Simulation summary

LDA predicts that Pb₃SnSTe₃ in P4/mmm has a cell volume V (Z = 1) of 238.8 Å³.
r²SCAN predicts that anatase IrO2 in I41/amd has a cell volume V of 144.6 Å³, a number of atoms in the cell of 12 and a volume per atom of 12.05 Å³.
LDA predicts that the thallium gold cadmium sulfide TlAuCdS₂ in P2/c has a cell volume V of 235.2 Å³ and a number of formula units Z of 2.
HSE12 predicts that Mo₆B₃C in Amm2 has a cell volume V (Z = 2) of 219.9 Å³ and a volume per atom of 10.99 Å³.